First-principles data

- C13H18N2O4S in P-1: r²SCAN+rVV10 energy above the convex hull 219 meV per atom, cohesive energy 4.62 eV/atom, ρ 1.48 g/cc
- C26H24Cl2FeN8O10S2 in P-1: r²SCAN+rVV10 mean atoms-in-molecules (AIM) basin volume for Cl 5.4 Å³
- Pt4GeTe5 in R-3m: r²SCAN+rVV10 electronic density of states near the Fermi level (within about 0.2 eV) 0.420 states/eV per atom
- amorphous Y0.7Ta0.3O1.31N0.33 in contact with 1L MoS2: r²SCAN with hybrid band edges (remark: a learned potential made the glass; this method failed its lab check) electron barrier height 3.009 eV
- Cu2CsF5 in P2_1/c: r²SCAN+U average net Bader charge per Cs atom 0.93 e, average net Bader charge per Cu atom 1.42 e, average net Bader charge per F atom -0.76 e
- Pu2TlF8 in C2/m: DFT (r2SCAN) energy above the convex hull 0.0 meV per atom, cohesive energy 5.11 eV/atom, ρ 8.12 g/cc, formation energy E_f calculated with spin–orbit coupling (SOC) -3.677 eV/atom
- orthorhombic CuGeO3 in Pmma: r²SCAN+U mean atoms-in-molecules (AIM) basin volume for Cu 10.5 Å³, mean atoms-in-molecules (AIM) basin volume for Ge 7.7 Å³, mean atoms-in-molecules (AIM) basin volume for O 14.1 Å³
- Cr2K2GeSe6 in C2/m: r²SCAN+rVV10 average net Bader charge per K atom 0.80 e, average net Bader charge per Cr atom 1.28 e, average net Bader charge per Ge atom 1.08 e, average net Bader charge per Se atom -0.87 e
- Zn5Mo in P-62m: DFT (r2SCAN) electronic density of states near the Fermi level (within about 0.2 eV) 0.433 states/eV per atom, G_VRH 50.26 GPa, Young's modulus E in the Hill approximation 132.7 GPa, elastic constant C11 166.5 GPa, elastic constant C12 104.3 GPa, elastic constant C13 83.15 GPa
- Ga2Au2CaSr in P-3m1, uniaxial strain ∥ [1-100]: -1.5%: DFT-PBEsol (remark: without LO-TO splitting) ω_max(Γ) 213 1/cm
- ordered BaTe0.5S0.5 in R-3m: r²SCAN+rVV10 1D u_rms(Ba) at 298 K 0.107 Å, 1D u_rms(Te) at 298 K 0.108 Å, 1D u_rms(S) at 298 K 0.112 Å
- Hf2TiVN4 in R-3m, (11-20) surface, 6.2 Å film: DFT (r2SCAN) electronic density of states near the Fermi level (within about 0.2 eV) 0.598 states/eV per atom
- Zn5Pd2RhMg2 in P4/mbm: DFT (r2SCAN) mean atoms-in-molecules (AIM) basin volume for Mg 6.2 Å³, mean atoms-in-molecules (AIM) basin volume for Rh 20.9 Å³, mean atoms-in-molecules (AIM) basin volume for Pd 21.8 Å³, mean atoms-in-molecules (AIM) basin volume for Zn 15.5 Å³
- SnAu2Cs2S4 in Fddd, (010) face, terminated by 2 S, with Cs2Au2Sn beneath, from the bulk band edges: hybrid DFT (HSE06) surface electron affinity 3.11 eV
- Sr2CaO3 in P-3m1: DFT (r2SCAN) Frohlich mass (hole) 1.7 m0, electron Fröhlich mass 0.57 m0
- mullite-type Al4Bi2O9: r²SCAN with spin–orbit coupling energy separation of the spin-split valence bands 0.00 meV, valence-band spin-splitting strength αv 0.00 eV Å, magnitude of the conduction-band spin splitting 0.00 meV, conduction-band spin-splitting coefficient α 0.00 eV Å
- melt-quenched amorphous Hf33.33O66.67, P_Hf, averaged over sites, EF = E_VBM, chemical potentials from black P and hcp Hf metal: DFT (r2SCAN) (remark: the same calculation in HSE06 failed its lab check; a learned potential made the glass) ΔHf of the defect, charge state +1 3.46 eV, ΔHf of the defect, charge state 0 7.16 eV, ΔHf of the defect, charge state -1 9.08 eV
- SrLa3Mn3CrO12 in R3: r²SCAN+U Sr-projected mean phonon frequency 136 1/cm, La-projected mean phonon frequency 125 1/cm, Mn-projected mean phonon frequency 313 1/cm, Cr-projected mean phonon frequency 321 1/cm, O-projected mean phonon frequency 381 1/cm
- GaLaBa2Se5 in P-1: r²SCAN+rVV10 number of electrons in occupied 5p states per Ba atom 6.0, occupied Ba 5p band centre relative to the VBM -12.31 eV, number of electrons in occupied 5d states per La atom 1.8, number of electrons in occupied 4f states per La atom 0.2, occupied La 4f band centre relative to the VBM -0.88 eV, number of electrons in occupied 4s states per Ga atom 1.0
- Sc2Co2Se5 in Cm: r²SCAN+rVV10 volume 22.5 Å³/atom
- YCd4 in Pmma: v2-sregTM electronic density of states near the Fermi level (within about 0.2 eV) 0.481 states/eV per atom
- cubic KMgF3(100)/tetragonal GeO2(100) junction: r²SCAN+rVV10 work of separation 0.305 J m-2, smallest cross-interface atomic separation 2.37 Å, interfacial dipole shift 0.0572 eV
- AcCeBa2Se4 in P2/m: r²SCAN+rVV10 bandgap calculated with spin–orbit coupling (SOC) 0.00 eV
- CrBeSm3S7 in P6_3: DFT (r2SCAN) specific heat cv at 298 K 0.361 J g⁻¹ K⁻¹